Crystal & Space group & System & Functional & Remark & Result \\
\hline
Fe5O7 & Cm & - & r2SCAN+U & has imaginary modes & minimum phonon frequency (negative if imaginary) -36 cm⁻¹; high-frequency edge of the phonon DOS 683 cm⁻¹; highest longitudinal-optic mode frequency at the Brillouin zone centre 675 cm⁻¹ \\
SrAcO₂I & I4mm, tetragonal & - & r2SCAN & - & lattice constant a 4.307 Å; c-axis lattice parameter 13.92 Å; mass density 6.092 g/cm3; avg. NN distance rNN 2.694 Å; average bond length from Ac to its 4 closest atoms 2.399 Å \\
orthorhombic NiGe(101) deposited on rhombohedral PdCoO₂(011̄2) & - & - & r2SCAN+rVV10 & - & work of separation 2.21 J m⁻²; closest atomic contact across the interface 1.88 Å; contact potential Vc -0.28 eV \\
Ba₈Sb₅I & I4̄, tetragonal & - & r2SCAN+rVV10 & - & zz component of the I electric-field-gradient tensor in its principal axis system 2.35 ×10²¹ V/m²; EFG asymmetry (I) 0.00; magnitude of the I quadrupole coupling constant 39.2 MHz; highest zero-field quadrupole resonance frequency of the I nuclei 11.7 MHz \\
a-O-Ge (33.3 at.% Ge, balance O) & - & interstitial Na atom, site-averaged value, EF = Ev, μ(Na) = E(bcc Na) per atom & r2SCAN & the same calculation in HSE06 failed its lab check; a learned potential made the glass; only 1 of 6 sites gave a value & defect formation energy (q = 0) -1.26 eV \\
LaPtAl & Pnma & - & r2SCAN & - & La RMS displacement per axis at 0 K 0.037 Å; Pt RMS displacement per axis at 0 K 0.035 Å; Al RMS displacement per axis at 0 K 0.054 Å \\
Zr4In2N & I41/amd & - & r2SCAN & - & mass density 7.38 g/cm3; energy relative to competing phases 52 meV per atom; crystal binding energy relative to isolated atoms 5.45 eV/atom; electronic DOS g(EF) 0.42 per eV per atom \\
yttrium rhodium silicide (Y₂RhSi₂) & C2/m, monoclinic & - & r2SCAN, with independent particles & - & imaginary refractive index k of the film at 193 nm 1.92; thin-film refractive index (n) at λ = 193 nm 1.82 \\
LaHfSbO₆ & P312, trigonal & - & r2SCAN & - & formation energy -3.05 eV/atom \\
NbBr5 & P-1 & on the r2SCAN+rVV10 structure & CAM-B3LYP & - & theoretical smallest valence-to-conduction band separation at the same k-point 5.25 eV \\
strontium manganese molybdenum oxide (Sr₂MnMoO₆) & I4/m, tetragonal & - & HSE06 & - & theoretical energy band gap 1.83 eV \\
Hf-Pd-Ag-Zn compound HfPdAgZn & F4̄3m, cubic & - & r2SCAN & - & Hf 5d partial density of states at the Fermi level per eV per Hf atom 1.36; Pd 4d partial density of states at the Fermi level per eV per Pd atom 0.25; Ag 4d partial density of states at the Fermi level per eV per Ag atom 0.11; Zn 3d partial density of states at the Fermi level per eV per Zn atom 0.009 \\
lanthanum nickel indium carbide (La₂NiInC) & P4/mmm, tetragonal & - & PBEsol & - & frequency of the lowest Γ-point optical mode (negative values denote imaginary frequencies) 18.53 cm⁻¹ \\
lutetium scandium tantalum oxide (LuScTa₂O₈) & P2, monoclinic & - & HSE06+BSE & doubtful & Eb^exc of the direct-exciton ground state 0.886 eV; lowest bright exciton energy 5.191 eV; n(589 nm) with excitonic effects 2.161 \\
aluminum technetium oxide (AlTc₃O₁₂) & R3c, rhombohedral & - & r2SCAN & - & conduction-band density-of-states effective mass 9.0 mₑ; Nc at 300 K 6.7e+20 per cm³; splitting between the lowest and second-lowest conduction bands 0.00 eV; hole effective mass mp* 9.0 mₑ; valence band DOS mass 15 mₑ; effective density of states for holes at T = 300 K 1.4e+21 per cm³ \\
strontium palladium antimonide (SrPd₂Sb₂) & P4/nmm, tetragonal & - & r2SCAN, with independent particles & - & imaginary refractive index k of the film at 365 nm 1.77; thin-film refractive index (n) at λ = 365 nm 2.39 \\
calcium rhodium oxide (Ca₃RhO₆) & R3̄, rhombohedral & - & r2SCAN & - & first-order pressure coefficient of the electronic gap 11.0 meV/GPa; theoretical hydrostatic deformation potential of the gap (dE_g/dlnV) -1.24 eV; theoretical aV (lowest direct gap) -0.44 eV; slope of ln(magnetic moment) vs. ln(volume) 0.12; bulk modulus 113 GPa \\
triclinic Mg₂V₂O₇(001)/cubic GaSb(110) & - & - & r2SCAN+rVV10 with HSE06 band edges & - & hole barrier from Mg₂V₂O₇ into GaSb -3.96 eV; electron barrier from GaSb into Mg₂V₂O₇ -0.348 eV \\
strontium lead oxide (Sr₆PbO₈) & Fm3̄m, cubic & - & HSE06 & - & theoretical smallest valence-to-conduction band separation at the same k-point 3.06 eV; theoretical energy gap including spin-orbit interaction 2.95 eV; theoretical minimum direct band gap with spin-orbit coupling 3.06 eV \\
cubic CoSi(110) on top of trigonal BaMg₂Bi₂(0001) & - & - & r2SCAN+rVV10 with HSE06 band edges & this method failed a lab check: a barrier's change between two metals on one substrate & Schottky barrier to the conduction band 0.44 eV \\
Sc-Mg-Pd compound Sc₃MgPd₄ & R3̄m, rhombohedral & - & r2SCAN & metallic, and in good metals electrons carry most of the heat & bulk-to-shear modulus ratio 3.07; longitudinal acoustic velocity 4.86 km/s; transverse speed of sound 2.31 km/s; mean acoustic wave velocity 2.60 km/s; Debye temperature (ΘD) 299 K; minimum lattice thermal conductivity 0.79 W/(m K) \\
Im-3m Cr(100) on Fd-3m ZnGa2O4(100) & - & - & r2SCAN+rVV10 & - & closest atomic contact across the interface 1.94 Å; interface dipole -1.53 eV \\
Rb₂TlZrOF₅ & I4mm, tetragonal & - & r2SCAN & - & magnitude of the O quadrupole coupling constant 2.04 MHz; highest zero-field quadrupole resonance frequency of the O nuclei 0.611 MHz \\
rhodium silicide (Rh₃Si₄) & Pnma, orthorhombic & - & r2SCAN & - & abs. cross section per particle volume (small sphere in water, 400–700 nm) 9.2 μm²/μm³; abs. cross section per particle volume (small sphere in water, 700–1350 nm) 3.7 μm²/μm³ \\
LiBaSb & P63/mmc & at 600 K & r2SCAN+rVV10 & - & frequency ω at which the normalized cumulative κL reaches 50% 52 cm⁻¹; frequency ω at which the normalized cumulative κL reaches 90% 85 cm⁻¹ \\
scandium nickel germanide (Sc₉Ni₅Ge₈) & Immm, orthorhombic & - & r2SCAN & without LO-TO splitting & maximum zone-center phonon frequency (no LO-TO splitting) 297 cm⁻¹ \\
La-Mg-Pt-Au compound LaMg₂PtAu & I4mm, tetragonal & - & r2SCAN & - & L* value 84; CIELAB red-green coordinate a* -3; CIELAB b* 16; chroma (C*ab) 16 \\
Mg₂CdZnSe₂S₂ & Cm, monoclinic & - & PBEsol & - & bulk modulus K 56 GPa \\
sodium aluminum bromide (Na₃AlBr₆) & Cmc2₁, orthorhombic & - & r2SCAN+rVV10 & - & VB1–VB2 splitting 0.05 eV \\
C8H11ClCuN2O3S & P-1 & - & r2SCAN+rVV10 & - & average QTAIM charge of Cl -0.64 e \\
tantalum niobium telluride (Ta₄Nb₃Te₁₄) & P3, trigonal & - & r2SCAN+rVV10 & - & bulk modulus K 33 GPa \\
Cr-Zn-Ga compound Cr₄ZnGa & P4/nmm, tetragonal & - & PBEsol & not the ground state; doubtful & bulk modulus K 181 GPa \\